Formula; Symmetry; Functional; Remark; Result
AgZn8; C2/m; DFT (r2SCAN); -; "conventional cell volume 258.7 Å³; number of formula units Z 2; volume per atom 14.37 Å³"
NiCrO4; Cmcm, No. 63; r²SCAN+rVV10; -; "conventional cell volume 266.6 Å³; number of atoms in the cell 24"
CsCdI2Br; Pmmm, No. 47; PET-MAD-S 1.6 (machine-learned potential); -; conventional cell volume (5 atoms) 194.4 Å³
Sb2WO6; C2/m; PET-OMat-S (machine-learned potential); -; "conventional cell volume 524.5 Å³; number of atoms in the cell 36; volume per atom 14.57 Å³"
YSc2Al2N5; Imm2, No. 44; DFT (LDA); -; "conventional cell volume (20 atoms) 211.6 Å³; volume per atom 10.58 Å³"
SrZn2P2; P-3m1, No. 164; PET-MAD-S 1.6 (machine-learned potential); -; "conventional cell volume 102.4 Å³; number of atoms in the cell 5"
HfZrSnS6; P3m1; PET-OMat-S+D3(BJ) (machine-learned potential); -; "conventional cell volume (9 atoms) 197.8 Å³; volume per atom 21.98 Å³"
NaLi2Bi; Fm-3m, No. 225; r²SCAN+rVV10; -; "conventional cell volume (16 atoms) 332.3 Å³; volume per atom 20.77 Å³"
HfVN2; P4/mmm, No. 123; DFT (PBE); doubtful; "conventional cell volume 41.78 Å³; number of atoms in the cell 4"
Co2RuAl3; P4/mmm; MACE-MPA-0 (machine-learned potential); -; "conventional cell volume 73.96 Å³; number of atoms in the cell 6"
Ba2AuO4; I4/mmm, No. 139; DFT (r2SCAN); -; "conventional cell volume 229.3 Å³; number of formula units Z 2; volume per atom 16.38 Å³"
KZnInH6; P-6m2, No. 187; DFT (PBEsol); -; "conventional cell volume 133.9 Å³; number of formula units Z 1; volume per atom 14.88 Å³"